Compound  Space group  Method  Result
rubidium radium fluoride (RbRaF$_6$)  #200  HSE06  unit cell volume 144.7 Å³; number of formula units Z 1
Ta4PtNi  P4/mcc  PBEsol  unit cell volume (12 atoms) 195.4 Å³
intermetallic CaAu$_2$Ga  #166  r2SCAN  unit-cell volume (hexagonal axes, 12 atoms) 257.6 Å³; volume per atom 21.47 Å³
TiO(SO3)  I-4  r²SCAN+U+rVV10  unit-cell volume (48 atoms) 623.5 Å³; volume per atom 12.99 Å³
Th2Au3Al4Si2  Cmmm  r2SCAN  unit cell volume 432.7 Å³; number of atoms in the cell 22; volume per atom 19.67 Å³
Na5AuBrCl3  Cm  SOGGA  conventional cell volume 468.8 Å³; number of atoms in the cell 20
Li$_2$PdP$_2$O$_7$  #74  HSE06  unit-cell volume 613.4 Å³; number of atoms in the cell 48
Ba$_2$AsI  #166  PET-MAD-S 1.6 (machine-learned potential)  volume of the conventional unit cell (hexagonal axes, Z = 3) 505.3 Å³; volume per atom 42.11 Å³
CdHgZn3O5  R3m  r2SCAN  unit cell volume (hexagonal axes) 411.1 Å³; number of formula units Z 3
Mg4In7Sn  P-1  r2SCAN  unit cell volume (12 atoms) 288.7 Å³
VGeSi  #22  PBEsol  unit cell volume 320.4 Å³; number of atoms in the cell 24
intermetallic TiNbCo$_4$Al$_2$  #25  PET-OMat-S (machine-learned potential)  unit-cell volume 104.0 Å³; number of atoms in the cell 8
La2Pd7PtAl6  Pm  r2SCAN  volume of the conventional unit cell (16 atoms) 283.2 Å³
Zr2CoSi2  C2/m  r2SCAN  unit-cell volume (20 atoms) 319.8 Å³
cesium lithium iron bromide (Cs$_4$LiFeBr$_8$)  #123  PET-OMat-S (machine-learned potential)  volume of the unit cell (14 atoms) 663.4 Å³
Sn$_3$SiO$_8$  #148  PBEsol  cell volume V (hexagonal axes) 363.4 Å³; number of formula units Z 3
TbAgOSe  #129  r2SCAN  volume of the unit cell 146.8 Å³; number of formula units Z 2
InSb$_5$Al$_2$N$_8$  #119  PBEsol  unit cell volume 495.1 Å³; number of atoms in the cell 32
Zn2Si  Fm-3m  vdW-DF3-opt1  unit cell volume 198.1 Å³; number of formula units Z 4; volume per atom 16.51 Å³
ω-Zr  P6/mmm  MEAM (force field)  cell volume 70.14 Å³; number of atoms in the cell 3; volume per atom 23.38 Å³
aluminum zirconium selenide (AlZr$_2$Se$_6$)  #12  r²SCAN+rVV10  unit cell volume 1814 Å³; number of formula units Z 8
intermetallic WFe$_2$  #227  r2SCAN  cell volume V 307.5 Å³; number of formula units Z 8
zinc hafnium telluride (ZnHfTe)  #129  r2SCAN  cell volume V 141.8 Å³; number of atoms in the cell 6
scandium gallium bismuth sulfide (ScGaBi$_2$S$_6$)  #6  r2SCAN  conventional cell volume 250.8 Å³; number of formula units Z 1